- Zn3AuCa2 (R-3m): vdW-DF-C09 unit cell volume (hexagonal axes) 349.2 Å³, number of formula units Z 3
- ScGeO2N (P63/mmc): hybrid DFT (HSE06) unit cell volume 107.6 Å³, number of formula units Z 2
- CuBiS2 (P3m1): DFT (r2SCAN) unit cell volume 86.32 Å³, number of formula units Z 1
- Al7AsSb6 (I-4m2): PET-OMat-S (machine-learned potential) unit cell volume 817.7 Å³, number of atoms in the cell 28
- Zr3Te2 (I4/mmm): r2SCAN+D3(BJ) unit cell volume (Z = 2) 253.8 Å³
- NbTaIn2O6 (R3): hybrid DFT (HSE06) unit cell volume (hexagonal axes, 30 atoms) 568.8 Å³, volume per atom 18.96 Å³
- Mg7Zr2 (P-31m): DFT (r2SCAN) unit cell volume (9 atoms) 204.8 Å³
- Cs4RbSiBiAs2 (P21/m): DFT (r2SCAN) unit cell volume (Z = 2) 767.9 Å³